{"formula": "orthorhombic FeTi₃N (1 1 0)", "sg": "Cmcm", "case": "5.7 Å thin film", "xc": "PBEsol+DMFT", "electronic heat capacity coefficient γ [mJ/(mol K²)]": 15.230}
{"formula": "rhombohedral NiCo₂Nb (0001)", "sg": "R3̄m", "case": "12.3 Å thin film", "xc": "PBEsol+DMFT", "electronic heat capacity coefficient γ [mJ/(mol K²)]": 25.196}
{"formula": "pyrochlore Ru₂Nd₂O₇", "xc": "r²SCAN", "vibrational entropy (50 K) [J/(mol K)]": 16, "vibrational entropy (100 K) [J/(mol K)]": 56, "vibrational entropy (200 K) [J/(mol K)]": 145, "vibrational entropy (298 K) [J/(mol K)]": 223, "vibrational entropy (600 K) [J/(mol K)]": 390, "vibrational entropy (1000 K) [J/(mol K)]": 526}
{"formula": "tetragonal Pt₂NiHf", "sg": "P4/mmm", "xc": "r²SCAN", "energy above hull [meV/atom]": 0.0, "cohesive energy [eV/atom]": 6.56, "states at Fermi level [per eV per atom]": 0.11, "unenhanced Sommerfeld coefficient [mJ/(mol K²)]": 1.00, "density [g/cm³]": 17.33, "formation energy with spin-orbit coupling [eV/atom]": -0.950}
{"formula": "Nb", "sg": "Fddd", "experimental value": "Nb (bcc, Im-3m): Sommerfeld coefficient 7.79 mJ/(mol K²)", "xc": "PBEsol+DMFT", "electronic heat capacity coefficient γ [mJ/(mol K²)]": 2.923}
{"formula": "monoclinic CuY₄PSe₂", "sg": "P2/m", "xc": "r²SCAN", "energy above hull [meV/atom]": 69, "cohesive energy [eV/atom]": 5.14, "states at Fermi level [per eV per atom]": 0.54, "unenhanced Sommerfeld coefficient [mJ/(mol K²)]": 10.16, "density [g/cm³]": 5.36}
{"formula": "tetragonal Pt₁₂NiFe₃", "sg": "P4/mmm", "xc": "r²SCAN", "energy above hull [meV/atom]": 11, "cohesive energy [eV/atom]": 5.67, "states at Fermi level [per eV per atom]": 0.69, "unenhanced Sommerfeld coefficient [mJ/(mol K²)]": 25.9, "density [g/cm³]": 18.26, "formation energy with spin-orbit coupling [eV/atom]": -0.229}
{"formula": "hexagonal FeMnLa₃S₇", "sg": "P6₃", "xc": "r²SCAN", "vibrational entropy (50 K) [J/(mol K)]": 41, "vibrational entropy (100 K) [J/(mol K)]": 128, "vibrational entropy (200 K) [J/(mol K)]": 281, "vibrational entropy (298 K) [J/(mol K)]": 388, "vibrational entropy (600 K) [J/(mol K)]": 588, "vibrational entropy (1000 K) [J/(mol K)]": 739}
{"formula": "tetragonal AgPdMg₂", "sg": "P4/mmm", "xc": "r²SCAN", "lowest optical phonon at the zone centre (negative if imaginary) [cm⁻¹]": 99.62, "mean linear thermal expansion coefficient at 300 K [10⁻⁶/K]": 17.74, "mean Grüneisen parameter at 300 K": 1.919, "heat capacity at constant pressure at 300 K [J/(mol K)]": 97.52, "entropy at 298.15 K [J/(mol K)]": 141.72}
{"formula": "tetragonal Ga₄Ti₂Tb (1 0 1)", "sg": "I4/mmm", "case": "8.4 Å thin film", "xc": "PBEsol+DMFT", "electronic heat capacity coefficient γ [mJ/(mol K²)]": 19.474}
{"formula": "orthorhombic SnGaHf", "sg": "Cmcm", "xc": "r²SCAN", "energy above hull [meV/atom]": 72, "cohesive energy [eV/atom]": 4.49, "states at Fermi level [per eV per atom]": 0.44, "unenhanced Sommerfeld coefficient [mJ/(mol K²)]": 3.15, "density [g/cm³]": 10.1, "formation energy with spin-orbit coupling [eV/atom]": -0.337}
{"formula": "trigonal Al₂CrTi₃", "sg": "P3̄m1", "xc": "r2SCAN, harmonic, at constant volume", "harmonic heat capacity at 298 K by r2SCAN [J/(mol K)]": 132.0}
{"formula": "monoclinic Ag₂BaSiSeS₃", "sg": "Cm", "xc": "r²SCAN", "isochoric heat capacity (50 K) [J/(mol K)]": 79.2, "isochoric heat capacity (100 K) [J/(mol K)]": 127.2, "isochoric heat capacity (200 K) [J/(mol K)]": 167.2, "isochoric heat capacity (298 K) [J/(mol K)]": 182.4, "isochoric heat capacity (600 K) [J/(mol K)]": 194.4, "isochoric heat capacity (1000 K) [J/(mol K)]": 197.6}
{"formula": "Sr2TiNbO6", "sg": "I4/m", "xc": "PBEsol+DMFT", "electronic heat capacity coefficient γ [mJ/(mol K²)]": 8.17}
{"formula": "trigonal NiLiRb₂Cl₆", "sg": "P3̄m1", "xc": "r2SCAN+U+rVV10", "energy above hull [meV/atom]": 44, "states at Fermi level [per eV per atom]": 0.24, "unenhanced Sommerfeld coefficient [mJ/(mol K²)]": 5.6, "density [g/cm³]": 3.15}
{"formula": "Ca2AuZn5", "sg": "Cmcm", "xc": "r²SCAN", "energy above hull [meV/atom]": 28, "cohesive energy [eV/atom]": 2.26, "states at Fermi level [per eV per atom]": 0.43, "unenhanced Sommerfeld coefficient [mJ/(mol K²)]": 8.08, "density [g/cm³]": 6.39, "formation energy with spin-orbit coupling [eV/atom]": -0.396}